Simulation summary

## MgScNO (P4/mmm)
PBEsol results
unit-cell volume: 41.94 Å³
number of atoms in the cell: 4

## BaHITe (P6_3mc, #186)
LAK results
volume of the conventional unit cell: 317.3 Å³
number of atoms in the cell: 8

## CuNi2O3 (Cmmm, #65)
MACE-MPA-0 (machine-learned potential) results
conventional cell volume: 228.6 Å³
number of formula units Z: 4

## In5N3P2 (R-3m, #166)
PBEsol results
unit-cell volume (hexagonal axes): 465.5 Å³
number of atoms in the cell: 30

## VRu5 (Cmmm)
r²SCAN results
volume of the conventional unit cell: 162.2 Å³
number of atoms in the cell: 12

## titanite-type CaGe2O5 (C2/c, #15)
rigid-ion Morse (force field) results
conventional cell volume (32 atoms): 378.2 Å³

## B4Ru4Th (I4_1/acd, #142)
r²SCAN results
volume of the unit cell (Z = 8): 860.4 Å³

## CrMnSc (Amm2, #38)
PBE results
volume of the unit cell: 345.1 Å³
number of atoms in the cell: 24

## Bi3S2SbSe4 (Pm, #6)
r²SCAN+D3(BJ) results
unit cell volume: 276.4 Å³
number of formula units Z: 1

## Ge3Si8Sn (P3m1, #156)
MACE-MPA-0 (machine-learned potential) results
unit cell volume (Z = 1): 267.6 Å³
volume per atom: 22.30 Å³

## O8Si2SnTi (Pmmm, #47)
PBE results
volume of the unit cell: 119.0 Å³
number of formula units Z: 1

## S2SeSn6Te3 (Pmmm, #47)
PBEsol results
unit cell volume: 337.2 Å³
number of atoms in the cell: 12
volume per atom: 28.10 Å³